Simulation summary

DFT-r2SCAN run on ε-iron monosilicide, neutral silicon-site vacancy (V(Si)), Si-rich finished: energy of formation = 2.28 eV
DFT-r2SCAN run on Ag1 Cu9 (Pmmm, #47), neutral silver-site vacancy (V(Ag)), 40-atom cell, Cu-rich finished: energy of formation = 1.09 eV
DFT-r2SCAN run on URuB4 (Cmmm), neutral Ru vacancy, Ru-rich finished: energy of formation = 2.19 eV
DFT-r2SCAN run on In2 N9 Ti8 (R-3m, #166), neutral indium-site vacancy (V(In)), In-rich finished: energy of formation = 0.39 eV
r²SCAN+U run on Ca1 La1 Mn1 O6 Sb1 (Pc, #7), neutral manganese-site vacancy (V(Mn)), Mn-rich finished: energy of formation = 4.09 eV
DFT-r2SCAN run on Al4 Cu1 Ir2 (R-3m, #166), neutral copper-site vacancy (V(Cu)), Cu-rich finished: energy of formation = 0.65 eV
DFT-r2SCAN run on B2 Mo5 P1 (I4/mcm, #140), neutral molybdenum-site vacancy (V(Mo)), site 4c at 0 0 0, Mo-rich finished: energy of formation = 1.14 eV
r²SCAN+D3(BJ) run on Ga2 In2 Se1 Te3 (P3m1, #156), neutral tellurium-site vacancy (V(Te)) (site 1 of 3), 32-atom cell, from the pure elements finished: energy of formation = 2.03 eV
r²SCAN+D4 run on C6NH6Br3 (P2_1/m, #11), neutral hydrogen-site vacancy (V(H)) (site 3 of 5), 32-atom cell, from the pure elements (remark: doubtful: it includes the strain energy of another functional's geometry) finished: energy of formation = 2.69 eV
DFT-r2SCAN run on orthorhombic aluminum molybdate, neutral oxygen-site vacancy (V(O)), site 8d at 0.1 0.41 0.17, O-rich finished: energy of formation = 5.22 eV
DFT-PBEsol run on Al3 Ge1 V12 (Pmmm, #47), neutral vanadium-site vacancy (v(V)) (site 3 of 5), 32-atom cell, from the pure elements finished: energy of formation = 2.54 eV
DFT-r2SCAN run on Gd6 Mo1 O12 (R-3, #148), neutral molybdenum-site vacancy (V(Mo)), Mo-rich finished: energy of formation = 14.54 eV